Calculated properties

compound, symmetry, case, method, result
(001) Te2 Y1 surface, P4/nmm, terminated by Te over Y, r2SCAN+rVV10, work function φ 5.0 eV
wurtzite gallium phosphide, -, -, r2SCAN meta-GGA, mean atoms-in-molecules (AIM) charge on Ga 0.92 e; mean atoms-in-molecules (AIM) charge on P -0.92 e
B3 Pt7 Rh1, Cm, -, r2SCAN meta-GGA, rhodium 4d occupation number per atom 8.2; band center ε_4d − E_F of occupied Rh states -2.94 eV; platinum 5d occupation number per atom 8.9; band center ε_5d − E_F of occupied Pt states -3.56 eV; boron 2p occupation number per atom 2.5; band center ε_2p − E_F of occupied B states -5.42 eV
FeRh6Ga, C2/m, -, r2SCAN meta-GGA, single-crystal elastic constant C11 396 GPa; single-crystal elastic constant C12 190 GPa; single-crystal elastic constant C13 144 GPa; single-crystal elastic constant C22 331 GPa; single-crystal elastic constant C23 205 GPa; single-crystal elastic constant C33 377 GPa
Ag1 K4 Np3 O12, Im-3m, -, r2SCAN meta-GGA, formation enthalpy -2.6 eV per atom
Ni(NO3)2·2H2O, P21/c, -, r2SCAN+U+rVV10, E_exf 31.8 meV/Å²; energy of exfoliation 51 meV per atom; exfoliation energy without layer relaxation 40.3 meV/Å²; single-layer ionization energy (IE) 7.34 eV
O8 S1 Ti3, P1, -, r2SCAN+U, calculated minimum direct band gap 2.73 eV
Br1 Ga2 Hg2 I1, Pmc2₁, -, r2SCAN+rVV10, magnitude of e²qQ/h at the Br site 36.1 MHz; highest-frequency Br NQR line 18.5 MHz